Computed values

With HSE06, we obtain for Fe4Ga4SiGe (C2/m) (remark: not the ground state; doubtful: the reference from which the result counts may be unsound) an energy of mixing from Fe2Ga2Ge and Fe2Ga2Si in the P-3m1 structure of -208.0 meV/atom.